Computed values

We ran PBE on rhombohedral Co3PdGeSi3 in R3 and found that its unit cell volume (hexagonal axes) is 291.2 Å³ and its number of atoms in the cell is 24.